MnU3Sb5 in P6_3/mcm by r2SCAN meta-GGA => hull distance 0.0 meV atom⁻¹, cohesive energy (E_coh) 4.19 eV/atom, density of states at the Fermi level 0.53 per eV per atom, γ_band 11.16 mJ/(mol K²), crystallographic density Dx 9.90 g/cm^3, formation enthalpy with spin-orbit coupling -0.587 eV/atom
WCoZn2O6 in R3 by r²SCAN+U => CV at 50 K 36 J/(mol K), CV at 100 K 88 J/(mol K), CV at 200 K 158 J/(mol K), CV at 298 K 194 J/(mol K), CV at 600 K 232 J/(mol K), CV at 1000 K 243 J/(mol K)